DFT results

Bi2 Mg1 O4 [C2/m, No. 12], tin atom occupying a bismuth lattice site; r2SCAN with HSE06 band edges; zero phonon line (hole capture at charge -1): 1.88 eV; relaxation energy (hole capture at charge -1): 0.96 eV; mean phonon energy (hole capture at charge -1): 42 meV; lower bound on the Huang Rhys factor (hole capture at charge -1): 22.6; classical barrier to nonradiative capture (hole capture at charge -1): 0.22 eV; emission peak if radiative (hole capture at charge -1): 0.92 eV
O4 Rb2 W1 [C2/m, No. 12], barium atom occupying a rubidium lattice site, 4i site at (0.01, 0, 0.24); r2SCAN with HSE06 band edges (remark: further charges may be stable); zero phonon line (hole capture at charge 0): 4.47 eV; relaxation energy (hole capture at charge 0): 1.48 eV; mean phonon energy (hole capture at charge 0): 59 meV; lower bound on the Huang Rhys factor (hole capture at charge 0): 25.0; classical barrier to nonradiative capture (hole capture at charge 0): 1.51 eV; emission peak if radiative (hole capture at charge 0): 2.99 eV
Na4 O4 Pb1 [P$\bar{1}$, No. 2], manganese atom occupying a lead lattice site; r2SCAN with HSE06 band edges (remark: further charges may be stable); zero phonon line (electron capture at charge +2): 2.51 eV; relaxation energy (electron capture at charge +2): 0.94 eV; mean phonon energy (electron capture at charge +2): 77 meV; lower bound on the Huang Rhys factor (electron capture at charge +2): 12.2; emission peak if radiative (electron capture at charge +2): 1.58 eV
Mg2 O7 V2 [P$\bar{1}$, No. 2], molybdenum atom occupying a vanadium lattice site, 2i site at (0.46, 0.15, 0.36); HSE06 (remark: further charges may be stable); zero phonon line (hole capture at charge 0): 2.81 eV; relaxation energy (hole capture at charge 0): 1.06 eV; mean phonon energy (hole capture at charge 0): 83 meV; lower bound on the Huang Rhys factor (hole capture at charge 0): 12.8; classical barrier to nonradiative capture (hole capture at charge 0): 0.72 eV; emission peak if radiative (hole capture at charge 0): 1.75 eV
Al2 Ca3 O6 [I4/mmm, No. 139], nitrogen atom occupying an oxygen lattice site, Wyckoff 4e, x = 0, y = 0, z = 0.3; r2SCAN with HSE06 band edges; zero phonon line (electron capture at charge 0): 2.80 eV; relaxation energy (electron capture at charge 0): 1.19 eV; mean phonon energy (electron capture at charge 0): 58 meV; lower bound on the Huang Rhys factor (electron capture at charge 0): 20.6; emission peak if radiative (electron capture at charge 0): 1.61 eV
Al6 Ca4 O13 [I$\bar{4}$3m, No. 217], nitrogen atom occupying an oxygen lattice site, 24g site at (0.14, 0.14, 0.41); r2SCAN with HSE06 band edges; zero phonon line (hole capture at charge -1): 3.43 eV; relaxation energy (hole capture at charge -1): 1.35 eV; mean phonon energy (hole capture at charge -1): 64 meV; lower bound on the Huang Rhys factor (hole capture at charge -1): 21.2; classical barrier to nonradiative capture (hole capture at charge -1): 0.80 eV; emission peak if radiative (hole capture at charge -1): 2.08 eV
SrMgSbF [P4/nmm], Co on Mg's site; r2SCAN with HSE06 band edges (remark: further charges may be stable); zero phonon line (hole capture at charge -1): 0.95 eV; relaxation energy (hole capture at charge -1): 0.36 eV; mean phonon energy (hole capture at charge -1): 20 meV; lower bound on the Huang Rhys factor (hole capture at charge -1): 17.5; emission peak if radiative (hole capture at charge -1): 0.59 eV
F1 O3 Ta1 Zn1 [P$\bar{1}$, No. 2], europium atom occupying a zinc lattice site; r2SCAN with HSE06 band edges; zero phonon line (hole capture at charge 0): 3.72 eV; relaxation energy (hole capture at charge 0): 0.79 eV; mean phonon energy (hole capture at charge 0): 67 meV; lower bound on the Huang Rhys factor (hole capture at charge 0): 11.9; classical barrier to nonradiative capture (hole capture at charge 0): 2.69 eV; emission peak if radiative (hole capture at charge 0): 2.92 eV
Ag1 Nb1 Rb2 S4 [Fddd, No. 70], interstitial hydrogen; r2SCAN+rVV10 with HSE06 band edges; zero phonon line (hole capture at charge 0): 1.82 eV; relaxation energy (hole capture at charge 0): 0.44 eV; mean phonon energy (hole capture at charge 0): 40 meV; lower bound on the Huang Rhys factor (hole capture at charge 0): 11.1; classical barrier to nonradiative capture (hole capture at charge 0): 1.07 eV; emission peak if radiative (hole capture at charge 0): 1.37 eV
Ag2 Cd1 Ge1 S4 [Pmn2$_{1}$, No. 31], antimony atom occupying a germanium lattice site; r2SCAN with HSE06 band edges; zero phonon line (hole capture at charge 0): 1.15 eV; relaxation energy (hole capture at charge 0): 0.45 eV; mean phonon energy (hole capture at charge 0): 31 meV; lower bound on the Huang Rhys factor (hole capture at charge 0): 14.5; classical barrier to nonradiative capture (hole capture at charge 0): 0.27 eV; emission peak if radiative (hole capture at charge 0): 0.70 eV
Al2 Ga1 N3 [Cm, No. 8], nitrogen antisite on the gallium site, site 2a: 0 0 0; r2SCAN with HSE06 band edges; zero phonon line (electron capture at charge +1): 2.37 eV; relaxation energy (electron capture at charge +1): 0.76 eV; mean phonon energy (electron capture at charge +1): 69 meV; lower bound on the Huang Rhys factor (electron capture at charge +1): 11.0; classical barrier to nonradiative capture (electron capture at charge +1): 0.85 eV; emission peak if radiative (electron capture at charge +1): 1.61 eV
Sr2V2O7 [C2/m], W on V's site; r2SCAN with HSE06 band edges; zero phonon line (hole capture at charge 0): 3.81 eV; relaxation energy (hole capture at charge 0): 1.09 eV; mean phonon energy (hole capture at charge 0): 76 meV; classical barrier to nonradiative capture (hole capture at charge 0): 1.69 eV; emission peak if radiative (hole capture at charge 0): 2.71 eV; emission width at 300 K (hole capture at charge 0): 0.72 eV
Ba2InO3F [P4/nmm], O on F's site; r2SCAN with HSE06 band edges (remark: further charges may be stable); zero phonon line (electron capture at charge 0): 2.92 eV; relaxation energy (electron capture at charge 0): 1.03 eV; mean phonon energy (electron capture at charge 0): 38 meV; lower bound on the Huang Rhys factor (electron capture at charge 0): 26.7; classical barrier to nonradiative capture (electron capture at charge 0): 0.87 eV; emission peak if radiative (electron capture at charge 0): 1.89 eV
Ba2ZnGe2O7 [P-421m], Sb on Ge's site; r2SCAN with HSE06 band edges; zero phonon line (hole capture at charge 0): 3.02 eV; relaxation energy (hole capture at charge 0): 1.65 eV; mean phonon energy (hole capture at charge 0): 49 meV; lower bound on the Huang Rhys factor (hole capture at charge 0): 33.6; emission peak if radiative (hole capture at charge 0): 1.37 eV
ordered Cd$_{0.2}$Zn$_{0.8}$Te$_{0.8}$Se$_{0.2}$ [Imm2, No. 44], fluorine atom occupying a selenium lattice site; r2SCAN+rVV10 with HSE06 band edges; zero phonon line (electron capture at charge 0): 1.15 eV; mean phonon energy (electron capture at charge 0): 14 meV
Bi1 Br1 Cd1 S2 [C2/m, No. 12], iron atom occupying a cadmium lattice site, site 2a: 0 0 0; r2SCAN with HSE06 band edges; zero phonon line (electron capture at charge +1): 1.42 eV; relaxation energy (electron capture at charge +1): 0.38 eV; mean phonon energy (electron capture at charge +1): 22 meV; lower bound on the Huang Rhys factor (electron capture at charge +1): 17.0; classical barrier to nonradiative capture (electron capture at charge +1): 0.72 eV; emission peak if radiative (electron capture at charge +1): 1.04 eV